formula  symmetry  theory  remark  total spin moment per formula unit [μB]
RuUSb2  P4/nmm  DFT (r2SCAN)  other calculations of this phase find no net moment  2.27
HfPbO4  P21212  hybrid DFT (HSE06)  -  0.00
HfHO  P4/nmm  DFT (r2SCAN)  -  0.00
1T-VSe2  -  r²SCAN+rVV10  the magnetic order is undecided  1.08
CrTi2O5  P-1  r²SCAN+U  -  0.00
Cu16BiCa7O32  P-4  r²SCAN+U  -  0.00
RhErP  Pnma  DFT (r2SCAN)  4f moments left out  0.00
NbTlOBr4  P4  DFT (r2SCAN)  -  0.00